| formula | symmetry | theory | result |
|---|---|---|---|
| Sc4GeTeSe2 | P2/m | r²SCAN | σ_abs/V for a small spherical nanoparticle in water at λ = 400–700 nm 18 μm²/μm³; σ_abs/V for a small spherical nanoparticle in water at λ = 700–1350 nm 11 μm²/μm³ |
| antimony pentafluoride | C2/c, monoclinic | rev-vdW-DF2 | net magnetization 0.00 μB/atom |